{"formula": "PaMoO5", "sg": "C2/c", "xc": "r2SCAN meta-GGA", "maximum integrated spin magnetization within an atomic sphere [μB]": 0.45}
{"formula": "V2CrMnSi", "sg": "R3m", "case": "temperature: 300", "xc": "r2SCAN meta-GGA", "4ph scattering rate Γ_4ph normalised by the total rate for heat-carrying modes at 300 K (BTE with r2SCAN force constants) [%]": 7.0, "κ-weighted median phonon MFP (r2SCAN, BTE, 300 K) [nm]": 76.9}
{"formula": "Rh3PdSb2", "sg": "Pmc2_1", "xc": "r2SCAN meta-GGA", "interband imaginary permittivity ε″ at 3 eV": 13, "interband imaginary permittivity ε″ at 5 eV": 8.1}
{"formula": "film of Pd(001) on MoO3(100)", "xc": "r2SCAN+rVV10", "remark": "this method failed a lab check: a work of adhesion's change between two substrates", "separation work [J m⁻²]": 0.88, "work of adhesion (limited to the metal's work of cohesion) [J m⁻²]": 0.88, "angle of contact [deg]": 125}
{"formula": "K2Sn(BO3)2", "sg": "R-3m", "xc": "r2SCAN meta-GGA", "d_NN(B–O) [angstrom]": 1.38, "d_NN(Sn–O) [angstrom]": 2.05, "d_NN(K–O) [angstrom]": 2.78}
{"formula": "Ga3AsTeSe2", "sg": "Cm", "xc": "r2SCAN+SOC", "remark": "The undoped crystal's own electrons and holes change the coefficient by 10 μV/K or more up to 10¹⁸ per cm³ at 600 K and up to 10¹⁹ at 900 K, and the second set's often at heavier doping and lower temperature too. Those values, of which some even have their sign reversed, hang on the gap, and on giving electrons and holes the same relaxation time. r2SCAN usually makes a gap too narrow. HSE06 gives these bands a gap of 0.85 eV", "smallest principal value of intrinsic σ/τ at 300 K [×10¹⁸ per Ω m s]": 0.00019, "smallest principal value of intrinsic σ/τ at 600 K [×10¹⁸ per Ω m s]": 0.031, "smallest principal value of intrinsic σ/τ at 900 K [×10¹⁸ per Ω m s]": 0.20}
{"formula": "C16H14Br2N2", "sg": "P2_1/c", "xc": "r2SCAN+rVV10", "effective mass of electrons [m₀]": 14.00}
{"formula": "Ti3Ni4Zn", "sg": "R-3m", "case": "(10-11) face, a half-occupied layer of Zn termination above Ni", "xc": "r2SCAN meta-GGA", "surface energy [J m⁻²]": 2.16}
{"formula": "Ti5Rh4In", "sg": "P4/mmm", "xc": "r2SCAN meta-GGA", "shear modulus of elasticity [GPa]": 62.7, "tensile modulus [GPa]": 166, "Poisson coefficient": 0.33, "ρ_calc [g/cc]": 8.10, "B [GPa]": 159, "universal anisotropy index A^U": 0.41}
{"formula": "CrPt2Ni", "sg": "I-4m2", "case": "Fe_Ni, substitution level 1/8", "xc": "GGA-PBEsol", "density of electronic states g(E) within roughly 0.4 eV on either side of the Fermi level [states/eV per atom]": 1.144, "spin polarisation in the vicinity of the Fermi level [%]": -1.61, "total magnetization of the cell [μB]": 3.369, "maximum local spin moment [μB]": 2.684}
{"formula": "Pd5AgP", "sg": "P4/mmm", "xc": "r2SCAN meta-GGA", "interband imaginary permittivity ε″ at 3 eV": 13, "interband imaginary permittivity ε″ at 5 eV": 4.7}
{"formula": "TlAg2RhF6", "sg": "R-3", "xc": "r2SCAN meta-GGA", "zz component of the F electric-field-gradient tensor in its principal axis system [×10²¹ V/m²]": 13.2, "EFG asymmetry parameter η at the F site": 0.28}
{"formula": "K2NiF4-type Ba2ZrS4", "case": "V_Ba migration, ion charge: 2, path: the easiest that leads in all three directions", "xc": "r2SCAN+rVV10 on a learned potential's paths", "E_m (3D) [eV]": 3.43}
{"formula": "MgZnTe2", "sg": "I-42d", "case": "Zn_Te", "xc": "r2SCAN+rVV10 with HSE06 band edges", "E_ZPL (electron capture, initial charge +1) [eV]": 1.65, "Franck–Condon shift for electron capture at charge +1 [eV]": 0.63, "mean phonon energy of the q → q − 1 electron-capture transition with q = +1 [meV]": 14, "lower bound to the Huang-Rhys S factor for electron capture at a centre in charge state +1": 44.7, "classical barrier height E_b for radiationless electron capture at defect charge +1 [eV]": 0.41, "luminescence peak if a centre of charge +1 captures an electron radiatively [eV]": 1.02}
{"formula": "SrV on amorphous HfO2", "xc": "r2SCAN with HSE06 band edges", "remark": "a learned potential made the glass; doubtful", "hole Schottky barrier [eV]": 4.56}
{"formula": "CuNpF6", "sg": "P-1", "xc": "r2SCAN meta-GGA", "magnitude of m_s(Cu) with SOC [μB]": 0.76, "magnitude of m_s(Np) with SOC [μB]": 2.38, "total spin mag. moment incl. SO coupling [μB per formula unit]": 1.88}